Simulation summary

Compound  Symmetry  System  Method  Remark  Result
Au2 Cs1 K2 P2 Rb1  #6  -2% biaxial strain in the (001) plane  DFT-r2SCAN  without LO-TO splitting  highest zone-center phonon frequency 311 cm-1
Ni1 Pd1 Sn2 Sr1  #119  -  DFT-r2SCAN  -  mean Bader charge (Sr) 1.43 e; mean Bader charge (Ni) -0.40 e; mean Bader charge (Pd) -0.82 e; mean Bader charge (Sn) -0.10 e